Simulation summary

Calculations on MgCd2O3 in Cmc21 with r2SCAN meta-GGA (remark: signs depend on the cell's orientation) yield an electrooptic constant r33 of 4.48 pm/V, an electrooptic constant r13 of -2.08 pm/V, an electrooptic constant r51 of -1.57 pm/V, an electrooptic constant r23 of -1.36 pm/V and an electrooptic constant r42 of -1.04 pm/V.
Calculations on Zr2ON2 in No. 1 with r2SCAN meta-GGA (remark: signs depend on the cell's orientation) yield an electrooptic constant r62 of -1.34 pm/V, an electrooptic constant r21 of -1.26 pm/V, an electrooptic constant r52 of -0.29 pm/V, an electrooptic constant r33 of -0.24 pm/V, an electrooptic constant r23 of -0.24 pm/V and an electrooptic constant r12 of 0.18 pm/V.
With r2SCAN meta-GGA, we obtain for Sr3B6O11F2 in No. 4 (remark: signs depend on the cell's orientation) an electrooptic constant r32 of 0.22 pm/V and an electrooptic constant r43 of 0.20 pm/V.
With r2SCAN meta-GGA, we obtain for MoO3 in No. 7 (remark: signs depend on the cell's orientation) an electrooptic constant r33 of -35.1 pm/V, an electrooptic constant r62 of -30.1 pm/V, an electrooptic constant r11 of -25.0 pm/V, an electrooptic constant r21 of -17.7 pm/V, an electrooptic constant r31 of 6.68 pm/V and an electrooptic constant r23 of 5.54 pm/V.
Calculations on AgAlS2 in No. 33 with r2SCAN meta-GGA (remark: signs depend on the cell's orientation) yield an electrooptic constant r33 of 1.63 pm/V, an electrooptic constant r42 of -0.91 pm/V, an electrooptic constant r23 of -0.88 pm/V, an electrooptic constant r51 of -0.86 pm/V and an electrooptic constant r13 of -0.77 pm/V.
With r²SCAN and r²SCAN+rVV10, we obtain for InGaS3 in No. 36 (remark: signs depend on the cell's orientation) an electrooptic constant r23 of -3.07 pm/V, an electrooptic constant r33 of 0.87 pm/V, an electrooptic constant r13 of -0.75 pm/V, an electrooptic constant r42 of -0.73 pm/V and an electrooptic constant r51 of 0.34 pm/V.
With r²SCAN and r²SCAN+rVV10, we obtain for BaBi2SnS6 in No. 146 (remark: signs depend on the cell's orientation) an electrooptic constant r33 of 11.2 pm/V, an electrooptic constant r41 of -5.02 pm/V, an electrooptic constant r11 of -4.72 pm/V, an electrooptic constant r51 of 3.93 pm/V, an electrooptic constant r13 of 2.54 pm/V and an electrooptic constant r22 of -0.69 pm/V.
Calculations on IO2F in No. 19 with r²SCAN and r²SCAN+rVV10 (remark: signs depend on the cell's orientation) yield an electrooptic constant r63 of 9.44 pm/V, an electrooptic constant r52 of 8.61 pm/V and an electrooptic constant r41 of 5.75 pm/V.
Calculations on BaSi7N10 in No. 7 with r2SCAN meta-GGA (remark: signs depend on the cell's orientation) yield an electrooptic constant r62 of -0.39 pm/V, an electrooptic constant r23 of 0.31 pm/V, an electrooptic constant r13 of 0.28 pm/V, an electrooptic constant r33 of 0.26 pm/V, an electrooptic constant r53 of 0.17 pm/V and an electrooptic constant r51 of 0.16 pm/V.
Calculations on K3VO2(SO4)2 in No. 4 with r2SCAN meta-GGA (remark: signs depend on the cell's orientation) yield an electrooptic constant r12 of -0.10 pm/V and an electrooptic constant r61 of -0.01 pm/V.
Calculations on CaIn2SnO6 in No. 146 with r2SCAN meta-GGA (remark: signs depend on the cell's orientation) yield an electrooptic constant r33 of -0.63 pm/V, an electrooptic constant r13 of -0.44 pm/V, an electrooptic constant r11 of -0.41 pm/V, an electrooptic constant r51 of 0.28 pm/V, an electrooptic constant r41 of 0.02 pm/V and an electrooptic constant r22 of -0.01 pm/V.
With r2SCAN meta-GGA, we obtain for sillenite Bi12SiO20 (remark: signs depend on the cell's orientation) an electrooptic constant r41 of 3.37 pm/V.
Calculations on CsZn2(BO3)Cl2 in No. 155 with r2SCAN meta-GGA (remark: signs depend on the cell's orientation) yield an electrooptic constant r11 of -0.52 pm/V and an electrooptic constant r41 of 0.04 pm/V.
With r2SCAN meta-GGA, we obtain for orthorhombic La2Ti2O7 in No. 36 (remark: signs depend on the cell's orientation) an electrooptic constant r33 of -16.7 pm/V, an electrooptic constant r51 of -16.1 pm/V, an electrooptic constant r13 of -11.9 pm/V, an electrooptic constant r23 of -3.63 pm/V and an electrooptic constant r42 of 2.41 pm/V.
With r²SCAN and r²SCAN+rVV10, we obtain for Mg4TeSe3 in No. 160 (remark: signs depend on the cell's orientation) an electrooptic constant r13 of 0.35 pm/V, an electrooptic constant r22 of -0.27 pm/V and an electrooptic constant r51 of 0.23 pm/V.
Calculations on hilgardite-1A (Ca2B5O9Cl·H2O) in P1 with r2SCAN meta-GGA (remark: signs depend on the cell's orientation) yield an electrooptic constant r53 of 0.82 pm/V, an electrooptic constant r31 of 0.80 pm/V, an electrooptic constant r22 of -0.70 pm/V, an electrooptic constant r21 of -0.52 pm/V, an electrooptic constant r41 of 0.48 pm/V and an electrooptic constant r63 of 0.43 pm/V.
With r2SCAN meta-GGA, we obtain for Ta2Ru3Sn2 in R3m (remark: signs depend on the cell's orientation) an electrooptic constant r33 of -2.32 pm/V, an electrooptic constant r51 of 1.06 pm/V, an electrooptic constant r13 of 0.45 pm/V and an electrooptic constant r22 of 0.14 pm/V.
With r²SCAN and r²SCAN+rVV10, we obtain for wurtzite AlSb (remark: signs depend on the cell's orientation) an electrooptic constant r33 of -2.01 pm/V, an electrooptic constant r13 of 0.75 pm/V and an electrooptic constant r51 of 0.72 pm/V.
Calculations on Na5WO4N in No. 36 with r2SCAN meta-GGA (remark: signs depend on the cell's orientation) yield an electrooptic constant r33 of -1.63 pm/V, an electrooptic constant r23 of 1.04 pm/V, an electrooptic constant r42 of 0.51 pm/V, an electrooptic constant r51 of -0.46 pm/V and an electrooptic constant r13 of 0.10 pm/V.
Calculations on Ag2BeSnS4 in No. 121 with r2SCAN meta-GGA (remark: signs depend on the cell's orientation) yield an electrooptic constant r41 of -1.37 pm/V and an electrooptic constant r63 of -0.22 pm/V.
With r²SCAN and r²SCAN+rVV10, we obtain for La3AlS6 in No. 36 (remark: signs depend on the cell's orientation) an electrooptic constant r33 of 1.49 pm/V, an electrooptic constant r23 of -1.15 pm/V, an electrooptic constant r13 of -1.14 pm/V, an electrooptic constant r51 of -1.05 pm/V and an electrooptic constant r42 of -0.72 pm/V.
With r2SCAN meta-GGA, we obtain for GeRuSe in No. 31 (remark: signs depend on the cell's orientation) an electrooptic constant r33 of 3.81 pm/V, an electrooptic constant r51 of 2.40 pm/V, an electrooptic constant r13 of 1.75 pm/V, an electrooptic constant r42 of 0.44 pm/V and an electrooptic constant r23 of 0.39 pm/V.
Calculations on Na2BaSi2O6 in P21 with r2SCAN meta-GGA (remark: signs depend on the cell's orientation) yield an electrooptic constant r63 of 0.13 pm/V and an electrooptic constant r41 of -0.03 pm/V.
With r2SCAN meta-GGA, we obtain for Ba4Ti11O26 in No. 1 (remark: signs depend on the cell's orientation) an electrooptic constant r61 of -6.57 pm/V, an electrooptic constant r23 of -5.77 pm/V, an electrooptic constant r33 of -4.43 pm/V, an electrooptic constant r13 of -3.92 pm/V, an electrooptic constant r11 of 3.79 pm/V and an electrooptic constant r21 of 3.66 pm/V.